{"formula": "Sn2VS3Te3", "sg": "P3m1", "xc": "PBEsol+SOC", "remark": "another spin order may be lower", "net magnetic moment [μB per formula unit]": 1.32}
{"formula": "NdFeSi3", "sg": "I4mm", "xc": "r2SCAN+rVV10", "remark": "4f moments left out", "total magnetic moment [μB/formula unit]": 0.00}
{"formula": "Hf2Ir2Co2InPb", "sg": "P-4m2", "xc": "r2SCAN", "remark": "another spin order may be lower", "total magnetic moment [μB per formula unit]": 3.33}
{"formula": "quaternary Heusler MnRhCoSn", "sg": "F-43m", "xc": "LDA", "net moment per formula unit [μB]": 4.96}
{"formula": "KSr2NpCl8", "sg": "P2/m", "xc": "r2SCAN+U", "net magnetic moment [μB per formula unit]": 4.00}
{"formula": "VSiCSn", "sg": "P3m1", "xc": "PBEsol", "remark": "another spin order may be lower", "magnetic moment [μB/formula unit]": 3.10}
{"formula": "Ni2As2O7", "sg": "P1", "xc": "r2SCAN+U", "net magnetic moment [μB per formula unit]": 0.00}
{"formula": "Mg3Sc4Ir", "sg": "P4/mmm", "xc": "r2SCAN+rVV10", "remark": "doubtful", "magnetic moment [μB per formula unit]": 0.39}